| formula | symmetry | functional | volume of the unit cell [Å³] | number of formula units Z | volume per atom [Å³] |
|---|---|---|---|---|---|
| Rh8Sn | I4/mmm, #139 | r2SCAN | 259.0 | 2 | 14.39 |